Task: estimate the r²SCAN result for InTiZr₂O [P4/mmm].
Answer: unit cell volume 85.35 Å³, number of atoms in the cell 5 and volume per atom 17.07 Å³

Q: What does MACE-MPA-0 (machine-learned potential) give for Nb₂BiNaO₆ [P4mm]?
A: The unit cell volume (Z = 1) is 135.4 Å³.

Task: estimate the MS0 result for TaHf [Pm3̄m].
Answer: unit cell volume 38.29 Å³ and number of atoms in the cell 2

Task: estimate the r²SCAN result for Hg₃Mg₂CaO₆ [C2/m].
Answer: unit-cell volume 348.3 Å³ and number of formula units Z 2

Q: What does r²SCAN+rVV10 give for ZnSi₄P₄Br₂ [P3̄m1]?
A: The unit cell volume is 238.4 Å³ and the number of atoms in the cell is 11.

Q: What does EAM (force field) give for FePt₃ [R3̄m]?
A: The volume of the unit cell (hexagonal axes) is 167.1 Å³ and the number of formula units Z is 3.

Q: What does PET-OMAD-S+D3(BJ) (machine-learned potential) give for InScS₃ [Cmc2₁]?
A: The cell volume V (Z = 4) is 434.6 Å³.

Q: What does r²SCAN give for CaB₂Se₄ [Cccm]?
A: The cell volume (Z = 4) is 592.0 Å³ and the volume per atom is 21.14 Å³.

Q: What does OFR2 give for NbTaMg₄N₆ [Cm]?
A: The volume of the conventional unit cell is 312.7 Å³ and the number of formula units Z is 2.

Q: What does GGA-PBE give for calcite-type VBO3 [R-3c]?
A: The conventional cell volume (hexagonal axes) is 273.0 Å³ and the number of formula units Z is 6.

Q: What does SevenNet-0 (machine-learned potential) give for RbNaZnS2 [C2/c]?
A: The conventional cell volume (20 atoms) is 523.5 Å³.

Q: What does PET-OMat-S (machine-learned potential) give for Pd₄CoY₅ [P4/mmm]?
A: The unit cell volume is 211.8 Å³, the number of formula units Z is 1 and the volume per atom is 21.18 Å³.

Task: estimate the optB88-vdW result for MoHfS₄ [P6̄m2].
Answer: volume of the unit cell 120.4 Å³ and number of formula units Z 1

Task: estimate the optB88-vdW result for SrCaScAgTe4 [P2/m].
Answer: unit cell volume 246.2 Å³ and number of atoms in the cell 8

Q: What does r²SCAN give for PdSi₂ [C2/m]?
A: The volume of the unit cell (Z = 4) is 187.2 Å³.

Q: What does MACE-MPA-0 (machine-learned potential) give for Ga₄InAsSb₄ [R3m]?
A: The cell volume V (hexagonal axes) is 896.9 Å³, the number of formula units Z is 3 and the volume per atom is 29.89 Å³.